| formula | space group | theory | result |
|---|---|---|---|
| spinel manganese chromite | - | r²SCAN+rVV10 | rigidity modulus 64 GPa; elastic modulus 172 GPa |
| tetragonal LaPdAsO | P4/nmm | DFT-r2SCAN | rigidity modulus 39.6 GPa; elastic modulus 104 GPa; ν 0.31; crystal density 7.45 g/cc; bulk modulus under hydrostatic loading 87.9 GPa; universal anisotropy 0.51 |
| trigonal ZrAl4C4 | P-3m1 | DFT-PBEsol | rigidity modulus 121 GPa; elastic modulus 297 GPa |
| tetragonal Zr5Au3 | P4/mmm | DFT-r2SCAN | rigidity modulus 39.0 GPa; elastic modulus 106 GPa; ν 0.36; crystal density 10.4 g/cc; bulk modulus under hydrostatic loading 129 GPa; universal anisotropy 1.5 |
| hexagonal Yb2Mn12P7 | P-6 | DFT-r2SCAN | rigidity modulus 73.5 GPa; elastic modulus 169 GPa; ν 0.15; crystal density 6.84 g/cc; bulk modulus under hydrostatic loading 80.6 GPa; universal anisotropy 0.05 |
| cubic Cs2Ba2(CO3)3 | I2_13 | DFT-r2SCAN | rigidity modulus 15.3 GPa; elastic modulus 40.8 GPa; ν 0.33; crystal density 4.30 g/cc; bulk modulus under hydrostatic loading 40.9 GPa; universal anisotropy 0.67 |
| MnTiWO6 | P-31c | r²SCAN+U | rigidity modulus 64.9 GPa; elastic modulus 168 GPa; ν 0.29; crystal density 6.19 g/cc; bulk modulus under hydrostatic loading 121 GPa; universal anisotropy 0.70 |
| orthorhombic Cu5Au | Cmmm | DFT-r2SCAN | rigidity modulus 50 GPa; elastic modulus 137 GPa |
| Sm2NiPtO6 | P21/c | r²SCAN+U | rigidity modulus 68 GPa; elastic modulus 183 GPa |
| Si2TeSe2 | Cc | r²SCAN+rVV10 | rigidity modulus 6 GPa; elastic modulus 16 GPa |
| tetragonal Y2CrZnAs2O2 | P-4m2 | DFT-r2SCAN | rigidity modulus 41.2 GPa; elastic modulus 106 GPa; ν 0.29; crystal density 5.75 g/cc; bulk modulus under hydrostatic loading 82.9 GPa; universal anisotropy 0.67 |
| CuAgAuZn | I-4m2 | DFT-r2SCAN | rigidity modulus 25.8 GPa; elastic modulus 72.6 GPa; ν 0.41; crystal density 12 g/cc; bulk modulus under hydrostatic loading 130 GPa; universal anisotropy 12 |